First-principles data

| Crystal | Space group | System | measured | Method | Remark | Result |
|---|---|---|---|---|---|---|
| F-43m AlAs(110) on Pmc21 AlGaN2(100) [wurtzite (11-20)] | - | - | - | r²SCAN+rVV10 | - | work of separation 1.41 J/m^2; shortest interatomic distance across the interface 1.84 Å; interface dipole 0.11 eV |
| La$_{0.9}$Y$_{0.1}$NbO$_4$ | C2/c, No. 15 | random solid solution | - | hybrid DFT (HSE06) | - | theoretical VBM–CBM gap 5.35 eV |
| alpha-quartz SiO$_2$ | P3$_2$21, No. 154 | $\mathrm{C_{O}}$-$\mathrm{Li_{i}}$ associate | - | PBE0 | - | (0/−1) thermodynamic transition level above the valence band edge 4.73 eV |
| CrTeBr | P3m1, No. 156 | - | - | r²SCAN+rVV10 | - | Curie temperature T$_C$ 182 K; magnetic transition temperature from mean-field theory (MFT) 421 K; Weiss constant θ 421 K; width of the magnon spectrum 120 meV; spin-wave stiffness constant D 53 meV Å²; exchange constant A 0.80 pJ/m |
| RbSbBrF$_3$ | P$\bar{1}$, No. 2 | mobile holes (h⁺) | - | HSE06 + SOC | The holes are so heavy that they may hop rather than move in bands, which the calculation assumes | thermopower S with 1e+18 carriers/cm³ at 300 K 736 μV/K; thermopower S with 1e+19 carriers/cm³ at 300 K 537 μV/K; thermopower S with 1e+20 carriers/cm³ at 300 K 338 μV/K; thermopower S with 1e+21 carriers/cm³ at 300 K 135 μV/K |
| Ba$_2$Au$_2$SnSbGe$_4$ | Amm2, No. 38 | - | - | hybrid DFT (HSE06) | - | mean atomic volume 24.9 Å3/atom |
| MgGeP2 | I-42d | Pt substituting for Ge, 1 in 8 | - | hybrid DFT (HSE06) | doubtful: it includes the strain energy of another functional's geometry | energy of substitution 1.61 eV |
| IrSbAs | P2$_1$/c, No. 14 | - | density 11.04 g/cm³ (arsenopyrite, 298 K) | DFT (r2SCAN) | - | convex hull distance ΔE$_{hull}$ 0.0 meV/atom; E$_{coh}$ 4.70 eV per atom; mass per unit volume 10.81 g cm⁻³; heat of formation with spin-orbit effects included -0.512 eV per atom |
| GaBrI$_2$ | P$\bar{1}$, No. 2 | under 4 GPa | - | HSE06+D3 | - | mean atomic volume 31.3 Å3/atom |
| Mn$_2$Fe$_4$Al$_2$C | P4/mmm, No. 123 | - | - | DFT (r2SCAN) | - | ω$_p$ 4.06 eV; square root of the mean-square Fermi velocity 3.26 ×10⁵ m/s; ρλ 12.0 ×10⁻¹⁶ Ω m²; minimum plasma frequency 3.44 eV; highest plasma frequency ω$_p$ in any direction 4.33 eV; ρλ along the most favorable axis 11.1 ×10⁻¹⁶ Ω m² |
| film of TiN(100) on BaZnF$_4$(010) | - | - | - | r²SCAN+rVV10 | this method failed a lab check: work of separation | work of separation 0.467 J/m^2 |
| Sr$_2$AlTaO$_6$ | P4/mmm, No. 123 | gap: own, wavelength: 589, thickness: 500 | - | DFT (r2SCAN) | - | theoretical absorption onset relative to the band gap 2.31 eV; theoretical Kane energy E$_P$ of the lowest direct interband transition 0.00 eV; n at 589 nm 1.95; 589 nm birefringence 0.056 |
| ordered Cs$_{0.8}$Rb$_{0.2}$Au | I4/m, No. 87 | - | - | hybrid DFT (HSE06) | - | theoretical minimum direct band gap 2.52 eV; theoretical band gap with SOC 2.48 eV |
| Ba$_3$PbSn$_2$O$_9$ | P$\bar{3}$m1, No. 164 | - | - | DFT-PBEsol | - | mean atomic volume 14.6 Å3/atom |
| YMnTeO$_6$ | C2/c, No. 15 | - | - | r²SCAN+U | - | mean Y on-site force constant 177 N/m; mean Mn on-site force constant 338 N/m; mean Te on-site force constant 744 N/m; mean O on-site force constant 224 N/m |
| CuZn(110) on Al-ended AlB2(10−14) (aluminium diboride structure) | - | - | - | r²SCAN+rVV10 | - | work of separation 2.46 J/m^2; work of adhesion (capped at twice the metal surface energy) 2.46 J/m^2; equilibrium contact angle 58 °; interface spacing 1.61 Å |